1. Ga4Zn (Fmmm): r²SCAN width of hyperbolic range 0.00 eV, mean interband ε2 from 800 to 2500 nm 51